Computed values

DFT-r2SCAN predicts that VNiB2 (Pnma, no. 62) has an interband part of Im ε(ω) at a photon energy of 3 eV of 16 and an interband part of Im ε(ω) at a photon energy of 5 eV of 9.8.
DFT-HSE06 gives NaPmIn2I6 (R3, no. 146) (remark: 4f levels left out) a calculated electronic band gap of 3.24 eV.
DFT-r2SCAN predicts that CaMgAg4Zn2 (R-3m) has a density of states at the Fermi level of 0.30 per eV per atom.
DFT-r2SCAN predicts that ThNF (thorium nitride fluoride) (R-3m, no. 166) (temperature: 600 K) has a median speed of heat-carrying phonons along the lowest-κ direction of 1.7 km/s and a median lifetime of heat-carrying phonons along the direction of lowest thermal conductivity of 11 ps.
BEEF-vdW gives As incorporated on the Ge sublattice in L12 Ni3Ge (Pm-3m, no. 221) (doped with 25% arsenic) (remark: doubtful: the average over energy may be far from the value at the Fermi level itself, and can even change the other way) a D(E) averaged from about 0.4 eV below to about 0.4 eV above EF of 0.676 states/eV per atom.
r2SCAN + SOC predicts that free carriers (electrons) in Ag3Co(CN)6 (silver hexacyanocobaltate) (P-31m, no. 162) has a Seebeck coefficient α for a doping density of 1e+18/cm³ at 900 K of -782 μV/K, a Seebeck coefficient α for a doping density of 1e+19/cm³ at 900 K of -584 μV/K, a Seebeck coefficient α for a doping density of 1e+20/cm³ at 900 K of -385 μV/K and a Seebeck coefficient α for a doping density of 1e+21/cm³ at 900 K of -187 μV/K.
r2SCAN+rVV10 gives the (021) facet of Sr2CdAs2 (Cmc21, no. 36) (remark: may be polar) a specific surface energy of 0.90 J/m².
r2SCAN+U predicts that maricite sodium cobalt phosphate has a hole effective mass along the b axis of 4.2 m₀, a hole effective mass along c of 5.0 m₀ and a hole effective mass along a of 22 m₀.
DFT-HSE06 predicts that a N monovacancy in sodalite-type Mg4P6N12S has an E(2−/1−) - E_VBM of 6.28 eV and an E_CBM - E(2−/1−) of 0.07 eV.
r2SCAN with spin-orbit coupling gives InGeSb (Pnma, no. 62) an E_inv (r2SCAN, negative for inverted bands) of -0.64 eV.
DFT-HSE06 gives AgBiS2 (silver bismuth sulfide) (P3121, no. 152) a calculated Eg^dir of 1.91 eV and a calculated E_gap with SO coupling of 1.03 eV. Experiment gives AgBiS2 (phase not stated) a band gap of 0.9 eV (reflectivity).
DFT-PBEsol predicts that KSr2Nb3O10 (P4/mmm, no. 123) (remark: doubtful) has an orientationally averaged effective hole mass (harmonic average) of 2.153 m₀.